Calculated properties

Calculations on trigonal Lu₃C₂ (P-3m1, trigonal) with MACE-MPA-0 (machine-learned potential) yield a lowest optical phonon at the zone centre (negative if imaginary) of 55.00 cm⁻¹.